HSE12s run on Pd2Au6Al in #12, (110) facet, 11.6 Å thick film (remark: doubtful: it includes the strain energy of another functional's geometry) finished: surface energy per unit area = 1.14 J/m2
r2SCAN+rVV10 run on C5H3BrO2 in #14 finished: E_hull = 326 meV/atom, atomisation energy per atom = 5.03 eV per atom, ρ = 2.24 g/cm3
r²SCAN run on Ba2Pd6SnP in #166 finished: average volume per atom = 22.2 Å^3/atom
r2SCAN+rVV10 with HSE06 band edges run on Ag(111)/MoSe2(0001) Schottky contact (remark: this method failed a lab check: a barrier's change between two metals on one substrate) finished: barrier height ΦBn = 0.404 eV, barrier height ΦBp = 0.998 eV
r2SCAN+rVV10 run on bismuthinite (bismuth(III) sulfide) finished: lattice vibrational free energy at 50 K = 28 meV/atom, lattice vibrational free energy at 100 K = 22 meV/atom, lattice vibrational free energy at 200 K = -1 meV/atom, lattice vibrational free energy at 298 K = -36 meV/atom, lattice vibrational free energy at 600 K = -184 meV/atom, lattice vibrational free energy at 1000 K = -439 meV/atom
HSE06 run on V4O5 in #87, lattice fixed to that of Ti4O5 finished: maximum site-projected spin moment = 2.263 μB
r²SCAN run on DyAl in #57 finished: CIELAB lightness = 79, CIE 1976 a* coordinate = 0.00, b* = 4, C* value in CIELAB color space = 5
HSE06 run on amorphous La18.18Si18.18O63.64 (at.%), Zr substituting for La (ZrLa) (remark: this method failed its lab check; a learned potential made the glass) finished: standard deviation over sites of the +1/0 transition level above the valence band edge = 0.46 eV, standard deviation over sites of the +1/-1 transition level above the valence band edge = 0.42 eV
r2SCAN shifted to the HSE06 gap run on KSc(SeO4)2 in #12 finished: n∞ = 1.65, optical dielectric constant = 2.73, 589 nm refractive index = 1.67, birefringence in the long-wavelength limit = 0.026, birefringence at 589 nm = 0.026, constringence = 50
r²SCAN run on AgIn(SO4)2 in C2/m finished: lattice vibrational free energy at 50 K = 87 meV/atom, lattice vibrational free energy at 100 K = 84 meV/atom, lattice vibrational free energy at 200 K = 72 meV/atom, lattice vibrational free energy at 298 K = 53 meV/atom, lattice vibrational free energy at 600 K = -36 meV/atom, lattice vibrational free energy at 1000 K = -206 meV/atom
r2SCAN+SOC run on YCuSnS3 in #11 finished: thermopower of the undoped material at 900 K assuming DOS-proportional scattering = -425 μV/K
r2SCAN shifted to the HSE06 gap run on Cs2W(O2)4 (cesium tetraperoxotungstate) in #14 finished: refractive index (589 nm, 32° from c) = 1.73, refractive index for 589 nm light polarised parallel to the b-axis = 1.75, refractive index at 589 nm in a direction 58° from the a axis = 1.77